- Rb2PdO2 (Immm): r2SCAN net magnetic moment μ 0.00 μB per atom
- Cs2KV3F12 (P-1): r²SCAN+U net magnetic moment μ 0.33 μB per atom
- FePdCu (P21/m): r2SCAN net magnetic moment μ 1.10 μB per atom
- MnInCd (Pmmm), on the lattice of MnInAl: PBEsol net magnetic moment μ 0.00 μB per atom
- Rb2UTaS6 (R-3m): r²SCAN+rVV10 net magnetic moment μ 0.00 μB per atom
- MnPtO4 (P-1): vdW-DF-cx net magnetic moment μ 0.00 μB per atom
- Sc5Co4Sn (P4/mmm): r2SCAN net magnetic moment μ 0.17 μB per atom
- Sc8Co2Al (C2/m): r2SCAN net magnetic moment μ 0.00 μB per atom
- Hf3ZrC2 (R-3m): r2SCAN net magnetic moment μ 0.00 μB per atom
- FeNbO4 (C2/m): r²SCAN+U net magnetic moment μ 0.00 μB per atom
- RbMgVBr6 (C2): r²SCAN+U+rVV10 net magnetic moment μ 0.22 μB per atom
- Y2MnC2 (Pnma): r2SCAN net magnetic moment μ 0.00 μB per atom
- NbMn2Te6 (C2/m), +1.6% biaxial strain in the (010) plane, other dimensions held: r²SCAN+rVV10 net magnetic moment μ 0.56 μB per atom
- PuPd2Si2 (I4/mmm), +2.4% biaxial strain in the (110) plane: HSE06 net magnetic moment μ 0.00 μB per atom
- MnTe (Cmc21), +2.4% uniaxial strain along [100]: PBEsol net magnetic moment μ 0.00 μB per atom
- Mn3Fe2Pt (P3m1): OFR2 (remark: not the ground state) net magnetic moment μ 2.78 μB per atom
- GdPd (Cmcm): PBE0 net magnetic moment μ 3.69 μB per atom
- Sr2IrRuFe2Si4 (C222): PBEsol net magnetic moment μ 0.04 μB per atom
- LaBiSnS5 (Pnma): r²SCAN+rVV10 net magnetic moment μ 0.00 μB per atom
- SnGe2 (Imm2): r2SCAN net magnetic moment μ 0.00 μB per atom
- Fe4Co5 (I4/mmm): r2SCAN net magnetic moment μ 2.32 μB per atom
- GdFeC2 (Amm2): r2SCAN net magnetic moment μ 0.00 μB per atom
- PtNO2F6 (Cmmm): LDA net magnetic moment μ 0.07 μB per atom
- LaGaTe2 (Cmcm): HSEsol net magnetic moment μ 0.00 μB per atom
- CoPt4 (I4/mmm), -0.8% biaxial strain in the (001) plane: PBEsol net magnetic moment μ 0.55 μB per atom
- HfTa2W2B4C3 (P-6m2): PBEsol net magnetic moment μ 0.00 μB per atom
- W(TeO3)3 (P63): r²SCAN+rVV10 net magnetic moment μ 0.00 μB per atom
- Ti5Co4Pt (P4/mmm): rMS-RPBEl net magnetic moment μ 0.35 μB per atom
- Ti2Ga (P63/mmc): BLYP net magnetic moment μ 0.00 μB per atom
- TiRh3Ga2 (P4/nmm): r²SCAN-L net magnetic moment μ 0.00 μB per atom
- Sr2Ag(BO3)2 (C2/m): r2SCAN net magnetic moment μ 0.00 μB per atom
- V3MnAl2C2 (P3m1): r2SCAN net magnetic moment μ 0.35 μB per atom